Calculated properties

| Compound | Symmetry | System | Functional | Remark | Result |
|---|---|---|---|---|---|
| AgInTe$_{2}$ | P-4m2 | holes | HSE06 with spin–orbit coupling | - | maximum PF/τ at 300 K with a Seebeck coefficient of at least 100 μV/K in magnitude 4.8 ×10¹⁰ W/(m K² s); maximum PF/τ at 600 K with a Seebeck coefficient of at least 100 μV/K in magnitude 16 ×10¹⁰ W/(m K² s); maximum PF/τ at 900 K with a Seebeck coefficient of at least 100 μV/K in magnitude 36 ×10¹⁰ W/(m K² s) |
| Ru$_{4}$TaY$_{3}$ | P4/mmm | 99Ru nuclear gamma resonance (NGR) spectrum | DFT-r2SCAN | - | mean IS (vs. metallic Ru) -0.14 mm/s |
| Cd(SH)2 | P-1 | - | r2SCAN+rVV10 | - | Cd 4d electron count per atom (filled states) 10; centre of gravity of the occupied Cd 4d states with respect to the top of the valence band -7.43 eV; H 1s electron count per atom (filled states) 0.5; centre of gravity of the occupied H 1s states with respect to the top of the valence band -4.62 eV; S 3p electron count per atom (filled states) 4.8; centre of gravity of the occupied S 3p states with respect to the top of the valence band -2.27 eV |
| Sr2GeO4 | P21/c | electrons | r2SCAN with spin–orbit coupling | - | largest ratio of power factor to scattering time at 600 K 7.3 ×10¹⁰ W/(m K² s); largest ratio of power factor to scattering time at 900 K 13 ×10¹⁰ W/(m K² s) |
| Cu$_{2}$Si$_{2}$Th | I4/mmm | (1 0 4) facet | DFT-r2SCAN | - | surface energy per unit area 1.47 J/m^2 |
| C$_{3}$Sr$_{2}$ | Fdd2 | (1 0 0) facet, terminated by SrC over C, from the bulk band edges | DFT-r2SCAN | - | surface electron affinity 1.09 eV |
| Co$_{4}$Sc$_{3}$Ta | P4/mmm | - | MACE-MPA-0 (machine-learned potential) | without LO-TO splitting | highest Γ-point phonon frequency 259 cm^-1 |
| CI$_{2}$N$_{2}$Sr$_{2}$ | C2/m | - | DFT-PBEsol | - | V/N 27.3 Å³ per atom |
| MgAgAs-type AuScSn | - | (1 1 0) facet, terminated by AuScSn over AuScSn, from the bulk band edges | DFT-r2SCAN | - | VBM depth below vacuum 4.31 eV |
| a-Si$_{0.61}$Zr$_{0.39}$O$_{2}$ | - | - | r2SCAN+rVV10 | a learned potential made the glass | harmonic specific heat at 500 K 0.728 kJ/(kg K); harmonic specific heat at 600 K 0.767 kJ/(kg K) |
| Be$_{5}$Pt | F-43m | holes | HSE06 with spin–orbit coupling | - | thermopower at 300 K for a doping level of 1e+18 cm⁻³ 483 μV/K; thermopower at 300 K for a doping level of 1e+19 cm⁻³ 295 μV/K; thermopower at 300 K for a doping level of 1e+20 cm⁻³ 132 μV/K; thermopower at 300 K for a doping level of 1e+21 cm⁻³ 36 μV/K |
| Al$_{2}$CuKSe$_{4}$ | I-4 | - | PBEsol+D3(BJ)+SOC | - | theoretical E$_{g}$ 0.74 eV |